First-principles data

RbGdTe4 (P4/nbm), (100) face, outermost layer 2 Te, subsurface RbGd by r2SCAN+rVV10 → tensile surface stress averaged over directions 0.7 N/m
SrHSeBr (P63mc) by r²SCAN → volume 28.1 Å³ per atom
SrGaSn (P6_3/mmc), holes in the valence band by HSE06 + SOC → Seebeck coefficient at 300 K (doping 1e+18 per cm³) -5 μV/K, Seebeck coefficient at 300 K (doping 1e+19 per cm³) -4 μV/K, Seebeck coefficient at 300 K (doping 1e+20 per cm³) -3 μV/K, Seebeck coefficient at 300 K (doping 1e+21 per cm³) -1 μV/K
C15H9BF2O3 (P-1) by r2SCAN+rVV10 → electron density of states mass 8.3 m_e, effective density of conduction states at 300 K 6e+20 per cm³, distance to the next conduction band 0.18 eV, hole mass 12 m_e, hole density of states mass 9.1 m_e, effective density of valence states at 300 K 6.9e+20 per cm³
BaSi on Si(001) by r²SCAN → interface energy 0.48 J/m²
Ag2HSeI (P2_1/m) by PBEsol → bulk modulus 19 GPa
CaNb3O6 (Immm) by r²SCAN → largest spin moment within a sphere 0.18 μB
Rh(001) deposited on YPO4(100) by r2SCAN+rVV10 (remark: this method failed a lab check: a work of adhesion's change between two substrates) → work of separation 1.00 J/m², work of adhesion (at most twice the metal's surface energy) 0.999 J/m², contact angle 132 degrees
CuAlTeS (Cc) by r²SCAN → mean longitudinal polar phonon 44 meV
Ca4SbAsO (I4mm), 600 K by r²SCAN → median free path (heat carriers) 15 nm, median speed (heat carriers) 2.9 km/s, median lifetime (heat carriers) 5.0 ps
La2Ru2I (P63/mmc), 99Ru Mössbauer spectrum by r2SCAN+rVV10 → isomer shift against Ru metal (Ru) 0.33 mm/s, quadrupole coupling (Ru) 0.39 mm/s, field gradient Vzz (Ru) 5.05 ×10²¹ V/m², field gradient's asymmetry (Ru) 0.00
C4H14F6N2O6P2U2 (P2_1/c) by r2SCAN+rVV10 shifted to the HSE06 gap → refractive index at 589 nm (at 44° from c) 1.60, refractive index at 589 nm (along b) 1.64, refractive index at 589 nm (at 30° from a) 1.64
LaInGa2O6 (C2/c) by r²SCAN → volume 13.3 Å³ per atom
TaVCrRu (F-43m) by r²SCAN → volume 14.0 Å³ per atom
Ba5Ag2N2 (C2/m) by r2SCAN+rVV10 → volume 34.8 Å³ per atom
BaGe4O9 (P321), XPS Ba 3d5/2 signal by HSE06 → binding energy from the valence band top 773.20 eV